Computed values

## Ga4As3P in P-43m, interstitial H, in the growth that favours it most
r2SCAN with HSE06 band edges results
formation energy with Fermi level in mid gap: 2.08 eV

## I-Cu2WS4 in I-42m, Ta on W's site, in the growth that favours it most
r2SCAN+rVV10 with HSE06 band edges results
remark: further charges may be stable
formation energy with Fermi level in mid gap: 0.22 eV

## α-BaZn2As2 in Pnma, K on Ba's site, in the growth that favours it most
r2SCAN with HSE06 band edges results
formation energy with Fermi level in mid gap: -0.47 eV

## α-SeSn, H interstitial, in the growth that favours it most
r2SCAN+rVV10 with HSE06 band edges results
formation energy with Fermi level in mid gap: 1.55 eV